Simulation summary

Formula	Symmetry	Functional	Magnetic moment [μB/atom]
CaPd	Cmcm, orthorhombic	DFT-PBEsol	0.00
Yb<sub>2</sub>RhIrO<sub>6</sub>	C2/m, monoclinic	DFT-r2SCAN	0.20
clinocervantite (antimony tetroxide)	-	r²SCAN+rVV10	0.00
Pb2NpCl8	C2/m	r²SCAN+rVV10	0.27